Computed values

MgScPt2Ga2 (P-3m1) / r²SCAN+rVV10 (remark: doubtful: it includes the strain energy of another functional's geometry) / energy of formation -0.94 eV/atom